Ag2ZnSnS4 (space group Pc) by DFT-r2SCAN → cell volume V 368.5 Å³, number of formula units Z 2
C14H14IMnO6 (space group P21) by r2SCAN+rVV10 → cell volume V 771.8 Å³, number of atoms in the cell 72
Mn3CrO8 (space group P-3m1) by r2SCAN+rVV10 → cell volume V (12 atoms) 110.8 Å³, volume per atom 9.230 Å³
Tl2AgRhH6 (space group P-3m1) by PET-OMAD-S (machine-learned potential) → cell volume V 133.3 Å³, number of atoms in the cell 10
MgMn4Sn (space group F-43m) by DFT-PBEsol → cell volume V 311.1 Å³, number of formula units Z 4, volume per atom 12.96 Å³
IrCuAl2 (space group P4/mmm) by PET-OMat-S (machine-learned potential) → cell volume V (Z = 1) 54.22 Å³, volume per atom 13.56 Å³
NaLa5S8 (space group I-4) by DFT-r2SCAN → cell volume V (28 atoms) 670.9 Å³, volume per atom 23.96 Å³
VWPt6 (space group P-6m2) by DFT-PBEsol → cell volume V (Z = 1) 118.1 Å³
YNi4Sn (space group Cmmm) by PET-OMat-S (machine-learned potential) → cell volume V 182.8 Å³, number of formula units Z 2
Sc3Bi2 (space group R-3m) by DFT-r2SCAN → cell volume V (hexagonal axes, Z = 6) 814.6 Å³
1T-SnSe2 (space group P-3m1) by DFT-HSE06 → cell volume V 87.87 Å³, number of formula units Z 1
Mn2Fe2Ni (space group I4mm) by DFT-r2SCAN → cell volume V (Z = 2) 129.9 Å³
KNa4I5 (space group R-3m) by DFT-HSE06 → cell volume V (hexagonal axes, 30 atoms) 1087 Å³
ordered In0.5Ga0.5S (space group P3m1) by r2SCAN+D3(BJ) → cell volume V (8 atoms) 190.4 Å³
InN (space group F-43m) by r2SCAN+rVV10 → cell volume V 123.8 Å³, number of atoms in the cell 8, volume per atom 15.48 Å³
SrS2 (space group I4/mcm) by r2SCAN+D3 → cell volume V (12 atoms) 282.8 Å³
zircon-type LuVO4 (space group I41/amd) by PET-OMAD-S (machine-learned potential) → cell volume V 309.2 Å³, number of formula units Z 4, volume per atom 12.88 Å³
RbLaPbF6 (space group P3) by r2SCANh → cell volume V (9 atoms) 145.0 Å³
ZrRh4Ga3 (space group R-3m) by DFT-r2SCAN → cell volume V (hexagonal axes) 349.2 Å³, number of atoms in the cell 24
ilmenite KSbO3 by DFT-PBE → cell volume V (hexagonal axes) 483.1 Å³, number of formula units Z 6
CaAu3Ga4 (space group P4/mmm) by r2SCAN+rVV10 → cell volume V (8 atoms) 156.8 Å³
Nb12Fe2PdRu (space group Fm-3) by DFT-r2SCAN → cell volume V 1066 Å³, number of atoms in the cell 64, volume per atom 16.65 Å³
Au2AsPO8 (space group P-4) by rSCAN → cell volume V (12 atoms) 155.5 Å³
ScZn2 (space group P-62m) by DFT-r2SCAN → cell volume V 152.8 Å³, number of formula units Z 3
CaLuCrO4 (space group Pc) by r2SCAN+U → cell volume V (14 atoms) 169.5 Å³, volume per atom 12.11 Å³
Ga5Al3N5As3 (space group Pm) by DFT-PBEsol → cell volume V 241.6 Å³, number of formula units Z 1, volume per atom 15.10 Å³
ZrH2S (space group Pmmn) by DFT-r2SCAN → cell volume V (Z = 2) 88.32 Å³
NbV5Au2 (space group P-4m2) by DFT-r2SCAN → cell volume V 121.9 Å³, number of atoms in the cell 8
OH2Br2Cl2 (space group Cm) by optB86b-vdW → cell volume V (Z = 2) 294.7 Å³
NbNi3 (space group Pmmn) by MACE-MPA-0 (machine-learned potential) → cell volume V (Z = 2) 99.70 Å³
Lu3As2S (space group P-3m1) by mBEEF → cell volume V (Z = 1) 128.1 Å³
YIr4In (space group F-43m) by PET-OMat-S (machine-learned potential) → cell volume V 425.8 Å³, number of formula units Z 4